DFT results

According to r2SCAN+rVV10, glassy Te50Ge26Se24 (remark: a learned potential made the glass; this method failed its lab check; its conductivities tend to be low) has an Allen–Feldman thermal conductivity κAF at room temperature of 0.125 W/m-K and a Dth at room temperature of 0.106 mm²/s.
According to r2SCAN+rVV10, amorphous Si35Al28B20Mg17 oxide (remark: a learned potential made the glass; this method failed its lab check; its conductivities tend to be low) has an Allen–Feldman thermal conductivity κAF at room temperature of 0.923 W/m-K and a Dth at room temperature of 0.456 mm²/s.
At the r2SCAN+rVV10 level, glassy Al0.71La0.15Ba0.14O0.84N0.39 (remark: a learned potential made the glass; this method failed its lab check; its conductivities tend to be low) shows an Allen–Feldman thermal conductivity κAF at room temperature of 0.802 W/m-K and a Dth at room temperature of 0.387 mm²/s.
At the r2SCAN+rVV10 level, amorphous Si56Ge23Na21 oxide (remark: a learned potential made the glass; this method failed its lab check; its conductivities tend to be low) shows an Allen–Feldman thermal conductivity κAF at room temperature of 0.688 W/m-K and a Dth at room temperature of 0.374 mm²/s.
According to r2SCAN+rVV10, glassy Se66Si34 (remark: a learned potential made the glass; this method failed its lab check; its conductivities tend to be low) has an Allen–Feldman thermal conductivity κAF at room temperature of 0.172 W/m-K and a Dth at room temperature of 0.149 mm²/s.
At the r2SCAN+rVV10 level, amorphous Al73Nb27 oxide (remark: a learned potential made the glass; this method failed its lab check; its conductivities tend to be low) shows an Allen–Feldman thermal conductivity κAF at room temperature of 1.14 W/m-K and a Dth at room temperature of 0.472 mm²/s.
At the r2SCAN+rVV10 level, glassy SiO2-GeO2-TiO2-BaO (molar ratio 50:22:22:6) (remark: a learned potential made the glass; this method failed its lab check; its conductivities tend to be low) shows an Allen–Feldman thermal conductivity κAF at room temperature of 0.700 W/m-K and a Dth at room temperature of 0.385 mm²/s.
According to r2SCAN+rVV10, glassy Te88Ge12 (remark: a learned potential made the glass; this method failed its lab check; its conductivities tend to be low) has an Allen–Feldman thermal conductivity κAF at room temperature of 0.136 W/m-K and a Dth at room temperature of 0.120 mm²/s.
At the r2SCAN+rVV10 level, glassy C41H17Si42 (density 1.916 g/cm³) (remark: a learned potential made the glass; this method failed its lab check; its conductivities tend to be low) shows an Allen–Feldman thermal conductivity κAF at room temperature of 0.763 W/m-K and a Dth at room temperature of 0.493 mm²/s.
At the r2SCAN+rVV10 level, amorphous Sb38Ge27S35 (remark: a learned potential made the glass; this method failed its lab check; its conductivities tend to be low) shows an Allen–Feldman thermal conductivity κAF at room temperature of 0.167 W/m-K and a Dth at room temperature of 0.117 mm²/s.
At the r2SCAN+rVV10 level, glassy In2O3-SnO2-Al2O3 (molar ratio 38.8:45:16.3) (remark: a learned potential made the glass; this method failed its lab check; its conductivities tend to be low) shows an Allen–Feldman thermal conductivity κAF at room temperature of 0.795 W/m-K and a Dth at room temperature of 0.319 mm²/s.
At the r2SCAN+rVV10 level, glassy ZnO-SnO2-In2O3 (27.5 mol% SnO2 and 5.8 mol% In2O3, balance ZnO) (remark: a learned potential made the glass; this method failed its lab check; its conductivities tend to be low) shows an Allen–Feldman thermal conductivity κAF at room temperature of 0.795 W/m-K and a Dth at room temperature of 0.301 mm²/s.
At the r2SCAN+rVV10 level, glassy Al2O3-HfO2 (molar ratio 61.3:38.7) (remark: a learned potential made the glass; this method failed its lab check; its conductivities tend to be low) shows an Allen–Feldman thermal conductivity κAF at room temperature of 1.08 W/m-K and a Dth at room temperature of 0.437 mm²/s.
At the r2SCAN+rVV10 level, glassy La2O3-Nb2O5 (molar ratio 58:42) (remark: a learned potential made the glass; this method failed its lab check; its conductivities tend to be low) shows an Allen–Feldman thermal conductivity κAF at room temperature of 0.699 W/m-K and a Dth at room temperature of 0.321 mm²/s.
According to r2SCAN+rVV10, amorphous Sb20Ag15As15Se50 (remark: a learned potential made the glass; this method failed its lab check; its conductivities tend to be low) has an Allen–Feldman thermal conductivity κAF at room temperature of 0.175 W/m-K and a Dth at room temperature of 0.119 mm²/s.
According to r2SCAN+rVV10, glassy Hf0.68Al0.2Zr0.12O1.2N0.47 (remark: a learned potential made the glass; this method failed its lab check; its conductivities tend to be low) has an Allen–Feldman thermal conductivity κAF at room temperature of 0.828 W/m-K and a Dth at room temperature of 0.333 mm²/s.
At the r2SCAN+rVV10 level, amorphous Ge36Se42S22 (remark: a learned potential made the glass; this method failed its lab check; its conductivities tend to be low) shows an Allen–Feldman thermal conductivity κAF at room temperature of 0.164 W/m-K and a Dth at room temperature of 0.125 mm²/s.
According to r2SCAN+rVV10, amorphous La90Zr10 oxynitride with 39% N (remark: a learned potential made the glass; this method failed its lab check; its conductivities tend to be low) has an Allen–Feldman thermal conductivity κAF at room temperature of 0.681 W/m-K and a Dth at room temperature of 0.355 mm²/s.
According to r2SCAN+rVV10, amorphous Nb53Ti47 oxide (remark: a learned potential made the glass; this method failed its lab check; its conductivities tend to be low) has an Allen–Feldman thermal conductivity κAF at room temperature of 0.907 W/m-K and a Dth at room temperature of 0.389 mm²/s.
At the r2SCAN+rVV10 level, glassy Si0.51La0.3Zr0.19O1.02N0.55 (remark: a learned potential made the glass; this method failed its lab check; its conductivities tend to be low) shows an Allen–Feldman thermal conductivity κAF at room temperature of 0.726 W/m-K and a Dth at room temperature of 0.352 mm²/s.
According to r2SCAN+rVV10, amorphous Ge46Ga12Sb11Se31 (remark: a learned potential made the glass; this method failed its lab check; its conductivities tend to be low) has an Allen–Feldman thermal conductivity κAF at room temperature of 0.231 W/m-K and a Dth at room temperature of 0.152 mm²/s.
At the r2SCAN+rVV10 level, glassy Te53Ge34Se13 (remark: a learned potential made the glass; this method failed its lab check; its conductivities tend to be low) shows an Allen–Feldman thermal conductivity κAF at room temperature of 0.140 W/m-K and a Dth at room temperature of 0.114 mm²/s.
According to r2SCAN+rVV10, glassy Al2O3-Ta2O5-HfO2-SiO2 (molar ratio 20.1:18.8:34.7:26.4) (remark: a learned potential made the glass; this method failed its lab check; its conductivities tend to be low) has an Allen–Feldman thermal conductivity κAF at room temperature of 0.703 W/m-K and a Dth at room temperature of 0.314 mm²/s.
At the r2SCAN+rVV10 level, glassy Se76Ag24 (remark: a learned potential made the glass; this method failed its lab check; its conductivities tend to be low) shows an Allen–Feldman thermal conductivity κAF at room temperature of 0.189 W/m-K and a Dth at room temperature of 0.119 mm²/s.